First-principles data

NbWGeSi3 (space group Cm) by PET-MAD-S 1.6 (machine-learned potential) -> unit cell volume (12 atoms) 172.0 Å³
Li2GeSe3 (space group Cm) by GGA-PBEsol -> volume of the unit cell (24 atoms) 557.5 Å³, volume per atom 23.23 Å³
NiCuZn (space group Imm2) by GGA-PBEsol -> volume of the conventional unit cell (6 atoms) 68.82 Å³, volume per atom 11.47 Å³
Pb3CdSe4 (space group R-3m) by GFN1-xTB (tight binding) -> unit cell volume (hexagonal axes, Z = 3) 616.6 Å³